{"compound": "CsNi8Si8", "space_group": "P4/m", "method": "r2SCAN meta-GGA", "volume of the unit cell [Å³]": 268.1, "number of formula units Z": 1}
{"compound": "V4Mo3Cr", "space_group": "P4/mmm", "method": "r2SCAN meta-GGA", "unit cell volume [Å³]": 111.5, "number of formula units Z": 1}
{"compound": "Rb2InGaF6", "space_group": "Fm-3m", "method": "r2SCAN meta-GGA", "unit cell volume (40 atoms) [Å³]": 716.0, "volume per atom [Å³]": 17.90}
{"compound": "Pt2GaSb", "space_group": "Pmmn", "method": "r2SCAN meta-GGA", "volume of the unit cell [Å³]": 150.3, "number of formula units Z": 2, "volume per atom [Å³]": 18.79}
{"compound": "Al6TeSe2S3", "space_group": "Cm", "method": "PBE+D3(BJ)", "cell volume [Å³]": 574.3, "number of atoms in the cell": 24}
{"compound": "KO8", "space_group": "I4mm", "method": "HSE06 hybrid DFT", "volume of the conventional unit cell [Å³]": 287.2, "number of atoms in the cell": 18}
{"compound": "AgHgVO4", "space_group": "Cmcm", "method": "r2SCAN meta-GGA", "cell volume [Å³]": 409.1, "number of atoms in the cell": 28}
{"compound": "SnZn2Sb2", "space_group": "I4cm", "method": "DFT (PBEsol)", "volume of the unit cell [Å³]": 491.9, "number of formula units Z": 4, "volume per atom [Å³]": 24.60}